First-principles data

Mg2PbZnTe4 (Pm), +0.5% uniaxial strain along [100]; TPSSh; onset of the high-absorption region (α ≥ 10/μm): 2.474 eV; 589 nm reflectivity: 28.18 %; RI at 589 nm: 3.263; extinction coefficient at 589 nm: 0.030; RI at 193 nm: 1.683; extinction coefficient at 193 nm: 2.155
LaYZn₂As₂O₂ (P4mm), m/n superlattice, m = 1, n = 1; GGA-PBEsol; onset of the high-absorption region (α ≥ 10/μm): 2.227 eV; 589 nm reflectivity: 38.67 %; RI at 589 nm: 4.275; extinction coefficient at 589 nm: 0.237; RI at 193 nm: 1.368; extinction coefficient at 193 nm: 1.966
orthorhombic GeS (Pnma), +5.4% shear strain between [010] and [001]; HLE16; onset of the high-absorption region (α ≥ 10/μm): 2.469 eV; 589 nm reflectivity: 31.71 %; RI at 589 nm: 3.577; RI at 193 nm: 1.580; extinction coefficient at 193 nm: 2.580 [experimental value: unstrained GeS (Pnma): refractive index = 3.5 (single crystal, 298 K, zero-frequency limit, electronic part only)]
BeCaO2 (I-42d), +1% biaxial strain in the (001) plane; r²SCAN; onset of the high-absorption region (α ≥ 10/μm): 6.187 eV; 589 nm reflectivity: 9.247 %; RI at 589 nm: 1.874; extinction coefficient at 589 nm: 0.000; RI at 193 nm: 2.575; extinction coefficient at 193 nm: 0.357
auric chloride (P2₁/c), under biaxial strain of +0.75% in the (001) plane; revPBE0; onset of the high-absorption region (α ≥ 10/μm): 3.528 eV; 589 nm reflectivity: 13.67 %; RI at 589 nm: 2.173; extinction coefficient at 589 nm: 0.000; RI at 193 nm: 1.532; extinction coefficient at 193 nm: 1.237
Na₂Se₅ (C2/m), +0.75% shear deformation between [001] and [010]; HSE03; onset of the high-absorption region (α ≥ 10/μm): 1.793 eV; 589 nm reflectivity: 39.05 %; RI at 589 nm: 4.147; extinction coefficient at 589 nm: 0.849; RI at 193 nm: 1.437; extinction coefficient at 193 nm: 1.192